Formula; Space group; Functional; Result
titanium rhodium arsenide (TiRh5As); P4/mmm, no. 123; r2SCAN; "hull distance 43 meV/atom; energy of cohesion 5.53 eV atom⁻¹; electronic DOS g(EF) 0.58 per eV per atom; bare Sommerfeld coefficient 9.59 mJ/(mol K²); density 10.33 g/cm³"
Pd6Cu5Ag intermetallic; Cmmm, no. 65; r2SCAN; "hull distance 34 meV/atom; energy of cohesion 3.99 eV atom⁻¹; electronic DOS g(EF) 0.44 per eV per atom; bare Sommerfeld coefficient 12.4 mJ/(mol K²); density 10.71 g/cm³"
Ti2AgAl3 intermetallic; P2/m, no. 10; PBEsol+DMFT; electronic specific heat coefficient 8.508 mJ/(mol K²)
lithium iridium molybdenum oxide (LiIrMo3O8); P6_3mc, no. 186; r2SCAN+U, harmonic, at constant volume; r2SCAN+U harmonic constant-volume heat capacity at 298 K 229 J/(mol K)